{"compound": "ruthenium gallium germanide (Ru5GaGe4)", "space_group": "P4/mmm, tetragonal", "system": "Ru-99 Mossbauer data", "method": "r²SCAN", "average isomer shift relative to Ru metal [mm/s]": -0.63}